Simulation summary

Q: What does r2SCAN+rVV10 give for tetragonal RbICl in I4/mmm, No. 139?
A: The net spin moment is 0.00 Bohr magnetons per atom.